Computed values

formula & space group & functional & remark & unit-cell volume [Å³] & number of atoms in the cell & volume per atom [Å³] \\
\hline
Rb2NbCl3F & Immm & DFT (r2SCAN) & doubtful: two programs disagree under PBEsol & 355.6 & 14 & 25.40 \\